Na4La3CeS8 [R-3m] (calculated at 300 K) was studied in r²SCAN+rVV10, where its percentage ratio of third-order to harmonic forces under classical thermal sampling equals 18 and its four-phonon percentage of the total scattering rate of heat-carrying phonons equals 10.
Within DFT-r2SCAN, LaNdCu2O2S2 [P4mm] is found to have a closest Nd–O contact distance of 2.33 Å, a closest La–O contact distance of 2.35 Å and a closest Cu–S contact distance of 2.40 Å.
Within DFT-r2SCAN, Ca3Pt4In7 [C2/m] is found to have a mean atoms-in-molecules (AIM) charge on Ca of 1.43 e, a mean atoms-in-molecules (AIM) charge on Pt of -1.49 e and a mean atoms-in-molecules (AIM) charge on In of 0.24 e.
A zinc interstitial defect (Zn_i) in zincblende GaAs [F-43m] was studied in r²SCAN with HSE06 band edges, where its ZPL for capture of a valence-band hole (initial charge state +1) equals 0.82 eV, its lattice relaxation energy for hole capture by the +1 charge state equals 0.12 eV, its emission peak energy for radiative hole capture in charge state +1 equals 0.70 eV and its free-to-bound emission linewidth at 300 K (hole capture in charge state +1) equals 0.19 eV.